First-principles data

Calculations on a-SiCN (atomic ratio Si:C:N = 57:31:12, 2.736 g/cm3) with r2SCAN with HSE06's shift (remark: a learned potential made the glass; this method failed a lab check: refractive index) yield a refractive index at a wavelength of 633 nm of 3.201.